Calculated properties

NaTlBa<sub>2</sub>Br<sub>6</sub> [#146] was studied in r2SCAN meta-GGA, where its lowest zone-center optical phonon frequency (negative if imaginary) equals 33.71 cm^-1, its mean high-frequency relative permittivity equals 2.958, its directionally averaged long-wavelength refractive index equals 1.720 and its birefringence Δn (n<sub>e</sub> − n<sub>o</sub>) equals -0.021.
WSTe [#160] (external pressure of 0.5 GPa) was studied in rev-vdW-DF2, where its lowest zone-center optical phonon frequency (negative if imaginary) equals 151.2 cm^-1, its mean phonon thermal conductivity κ<sub>ph</sub> at a temperature of 300 K equals 28.42 W m-1 K-1, its in-plane (⊥ c) lattice thermal conductivity at 300 K equals 40.66 W m-1 K-1, its κ<sub>ph</sub> ∥ c at 300 K equals 3.954 W m-1 K-1 and its isotropic average of the lattice thermal conductivity tensor at 300 K in the absence of isotopic disorder equals 30.14 W m-1 K-1.